First-principles data

Compound	Symmetry	System	Theory	Result
RhNi₂Zn₃(1 0 1) slab	#123	5.5 Å thin film	r²SCAN	average distance from each atom to its closest neighbor 2.435 Å; separation of the film's two opposite outermost atomic planes 4.458 Å; separation of the closest pair of atoms 2.380 Å
Fe₂Pd₂Al	#166	in the Fe₂Co₂Al lattice	r²SCAN	average distance from each atom to its closest neighbor 2.425 Å; average distance from the Pd site to its 8 nearest neighbors 2.501 Å
BaCaPt	P4/nmm	(100) surface, 4.7 Å film	r²SCAN	average distance from each atom to its closest neighbor 2.987 Å; separation of the film's two opposite outermost atomic planes 3.078 Å; separation of the closest pair of atoms 2.902 Å
Sr4GeTeSe4	I4/m	on the lattice of Ca4GeTeSe4	r²SCAN	average distance from each atom to its closest neighbor 2.917 Å; average distance from the Sr site to its 6 nearest neighbors 3.014 Å
rutile-type RuO₂	-	+1% (110) biaxial strain, out-of-plane dimension fixed	r²SCAN	average distance from each atom to its closest neighbor 1.948 Å; minimum first-shell coordination distance d_min of Ru 1.940 Å; d_max from Ru to its first coordination shell 2.005 Å
ScLiAlSn	#47	in the ScAgAlSn lattice	r²SCAN	average distance from each atom to its closest neighbor 2.976 Å; average distance from the Li site to its 12 nearest neighbors 3.017 Å
ordered Al₀.₂₅In₀.₇₅Se	#221	in the AlIn₃Te₄ lattice	PBEsol	average distance from each atom to its closest neighbor 3.037 Å; average distance from the Se site to its 6 nearest neighbors 3.037 Å
Ti6N2O	P-31m	(10-10) surface, 17.8 Å film	r²SCAN	average distance from each atom to its closest neighbor 2.055 Å; separation of the film's two opposite outermost atomic planes 16.32 Å; separation of the closest pair of atoms 1.916 Å
Cd₆S₂Se₃Te	#6	+1.6% [001] uniaxial strain, lateral dimensions fixed	r²SCAN	average distance from each atom to its closest neighbor 2.625 Å; minimum first-shell coordination distance d_min of Te 2.794 Å; d_max from Te to its first coordination shell 2.824 Å
B33 NiTi	-	-1.5% (001) biaxial strain, out-of-plane dimension fixed	r²SCAN	average distance from each atom to its closest neighbor 2.506 Å; minimum first-shell coordination distance d_min of Ni 2.506 Å; d_max from Ni to its first coordination shell 2.854 Å
BaAgCuSb₂(1 0 0) slab	#129	4.7 Å thin film	r²SCAN	average distance from each atom to its closest neighbor 2.812 Å; separation of the film's two opposite outermost atomic planes 2.885 Å; separation of the closest pair of atoms 2.625 Å
Pb₃Hg₅Se₈	#156	in the Pb₃Hg₅S₈ lattice	r²SCAN	average distance from each atom to its closest neighbor 2.644 Å; Se-site bond distance averaged over the first neighbor shell 2.668 Å
ordered In₀.₂₅Al₀.₇₅N	#38	-2.4% [100] uniaxial strain, lateral dimensions fixed	r²SCAN	average distance from each atom to its closest neighbor 1.902 Å; minimum first-shell coordination distance d_min of Al 1.843 Å; d_max from Al to its first coordination shell 1.969 Å
In₃Ga₂P₂As₃(0 1 0) slab	#8	8.2 Å thin film	HSE06	average distance from each atom to its closest neighbor 2.455 Å; separation of the film's two opposite outermost atomic planes 7.045 Å; separation of the closest pair of atoms 2.332 Å
ScSeS(1 0 0) slab	#2	7.4 Å thin film	HSE06	average distance from each atom to its closest neighbor 2.423 Å; separation of the film's two opposite outermost atomic planes 6.194 Å; separation of the closest pair of atoms 2.384 Å